Computed values

Q: What does DFT-r2SCAN give for the Zn<sub>2</sub>CoO<sub>3</sub> (100) surface [Imm2]?
A: The surface energy is 1.13 J/m2.

Task: estimate the r2SCAN+rVV10 result for the Ga<sub>2</sub>Te<sub>5</sub> (121) surface [I4/m].
Answer: surface energy 0.38 J/m2

Task: estimate the DFT-r2SCAN result for the KY<sub>2</sub>CuS<sub>4</sub> (130) surface [Cmcm].
Answer: surface energy 0.50 J/m2

Task: estimate the DFT-r2SCAN result for the Fe<sub>9</sub>Al<sub>2</sub>B<sub>9</sub> (010) surface [Cmcm].
Answer: surface energy 2.22 J/m2

Q: What does r2SCAN+rVV10 give for tetragonal SnHgCu₂Te₄ (123) [I4̄, #82]?
A: The surface energy is 0.47 J/m2.

Q: What does vdW-DF-C09 give for the Au<sub>6</sub>Ag<sub>5</sub>Sn (010) surface [C2/m] (film 13.1 angstroms in thickness) (remark: doubtful: it includes the strain energy of another functional's geometry)?
A: The surface energy is 1.56 J/m2.

Task: estimate the DFT-r2SCAN result for the KAgSn<sub>3</sub> (114) surface [I4mm].
Answer: surface energy 0.46 J/m2

Q: What does MACE-MPA-0 (machine-learned potential) give for the La<sub>2</sub>YNi<sub>2</sub>B<sub>2</sub>N<sub>3</sub> (100) surface [I4/mmm] (film 5.5 angstroms in thickness)?
A: The surface energy is 1.51 J/m2.